We ran HSE06, as a correction to r2SCAN+rVV10 on the (010) surface of Ba2PdH4 (space group Pnma) and found that its HSE06 depth of the valence band maximum below the vacuum level is 3.74 eV and its surface HSE06 electron affinity is 1.38 eV.
We ran HSE06, as a correction to r2SCAN+rVV10 on the (112) scheelite-type TcAgO4 surface (space group I4_1/a, No. 88) (remark: about 0.6 eV less on a face of like energy) and found that its HSE06 depth of the valence band maximum below the vacuum level is 8.01 eV and its surface HSE06 electron affinity is 5.46 eV.
We ran HSE06, as a correction to r2SCAN+rVV10 on the (111) SiSe2 surface (space group Fdd2, No. 43) (remark: from the mean of two faces 0.5 eV apart) and found that its HSE06 depth of the valence band maximum below the vacuum level is 6.39 eV and its surface HSE06 electron affinity is 3.26 eV.
We ran HSE06, as a correction to r2SCAN on the (110) Al8SbAs7 surface (space group F-43m, No. 216) and found that its HSE06 depth of the valence band maximum below the vacuum level is 5.57 eV and its surface HSE06 electron affinity is 3.91 eV.